| compound | symmetry | functional | remark | result |
|---|---|---|---|---|
| trigonal MnCdZnO3 | P-3m1 | r²SCAN+rVV10 | not the ground state | conventional cell volume (12 atoms) 132.8 Å³ |
| monoclinic LaYBiSe | Cm | r²SCAN | - | conventional cell volume 240.4 Å³; number of atoms in the cell 8 |
| NaNbN2 | R-3m | GGA-PBEsol | - | unit cell volume (hexagonal axes) 141.2 Å³; number of formula units Z 3 |
| tetragonal WGa2OF5 | I4mm | PET-OMat-S (machine-learned potential) | - | cell volume (18 atoms) 348.5 Å³ |
| YTaON2 | Cmcm | r²SCAN | - | cell volume 239.0 Å³; number of formula units Z 4 |
| Zn3Te2O | Cmc21 | r²SCAN+rVV10 | - | unit cell volume 507.1 Å³; number of atoms in the cell 24; volume per atom 21.13 Å³ |
| tetragonal Na3Mn4Sb4 | I4mm | r²SCAN | - | unit cell volume 579.5 Å³; number of formula units Z 2; volume per atom 26.34 Å³ |
| H4Hg2N2BrCl | Pmm2 | rev-vdW-DF2 | - | cell volume 160.0 Å³; number of formula units Z 1 |
| trigonal LaAg2InO4 | P-3m1 | rev-vdW-DF2 | - | unit cell volume 138.7 Å³; number of atoms in the cell 8 |
| hexagonal Ti4InSbN2 | P-6m2 | r²SCAN | - | unit cell volume (Z = 1) 116.2 Å³ |
| hexagonal CsLaO2 | P6_3/mmc | GGA-PBE | - | conventional cell volume (Z = 2) 172.2 Å³ |
| monoclinic Cs2Zn3N2S | P2_1 | r²SCAN | - | unit cell volume 400.6 Å³; number of formula units Z 2 |
| KRhTe2 | R-3m | BEEF-vdW | - | unit cell volume (hexagonal axes, Z = 3) 353.1 Å³; volume per atom 29.42 Å³ |
| cubic TaMnCo2 | Fm-3m | r²SCAN | - | volume of the unit cell (Z = 4) 210.2 Å³ |
| Ba3Bi2 | P-3m1 | HSE | - | cell volume (5 atoms) 233.8 Å³ |
| monoclinic MgSc2In3 | P2/m | HISS | - | unit cell volume 133.3 Å³; number of atoms in the cell 6 |
| BaSrBeAs2 | Cm | r²SCAN+SOC | - | volume of the unit cell (Z = 4) 576.0 Å³ |
| Sr8CoIrAu2 | I4/mmm | HSEsol | doubtful | unit cell volume 852.4 Å³; number of formula units Z 2; volume per atom 35.52 Å³ |
| B2 RuTi | - | r²SCAN | - | cell volume V 28.89 Å³; number of formula units Z 1; volume per atom 14.45 Å³ |
| rhombohedral Al12W5O33 | R-3 | r²SCAN | - | volume of the conventional unit cell (hexagonal axes, Z = 6) 2763 Å³; volume per atom 9.210 Å³ |
| rhombohedral Au2Cu2SnSb | R3m | r²SCAN | - | volume of the conventional unit cell (hexagonal axes) 360.9 Å³; number of atoms in the cell 18 |
| VCu | Pmma | r²SCAN | - | conventional cell volume 49.01 Å³; number of formula units Z 2 |
| tetragonal Rh4AuPb3 | P4/mmm | GGA-PBEsol | - | cell volume V 139.1 Å³; number of atoms in the cell 8; volume per atom 17.38 Å³ |
| orthorhombic AgScIr2O6 | Cmmm | r²SCAN | - | volume of the unit cell 217.0 Å³; number of atoms in the cell 20 |